DFT results

We ran PBE+D3(BJ) on ZrSnSe4 (space group C2/m) and found that its cell volume (12 atoms) is 302.2 Å³. We ran PET-OMAD-S (machine-learned potential) on Cd4NSbBr2 (space group No. 119) and found that its cell volume (16 atoms) is 372.0 Å³. When MgCrSi2 (space group No. 123) is calculated with r2SCAN meta-GGA, the cell volume is 61.28 Å³ and the number of atoms in the cell is 4. We ran r2SCAN meta-GGA on Sc2Pd2Ag (space group No. 15) and found that its cell volume is 362.6 Å³ and its number of atoms in the cell is 20. We ran r2SCAN+D4 on Sb3AsTe6 (space group P21/m) and found that its cell volume is 679.0 Å³ and its number of formula units Z is 2. We ran r2SCAN meta-GGA on NbNi5Cu2 (space group No. 139) and found that its cell volume is 183.7 Å³, its number of formula units Z is 2 and its volume per atom is 11.48 Å³. When Ba26EuGe12O3 (space group No. 87) is calculated with r2SCAN meta-GGA, the cell volume is 3024 Å³ and the number of formula units Z is 2. We ran r2SCAN meta-GGA on Li3SrGaSe4 (space group No. 62) and found that its cell volume (36 atoms) is 887.8 Å³ and its volume per atom is 24.66 Å³.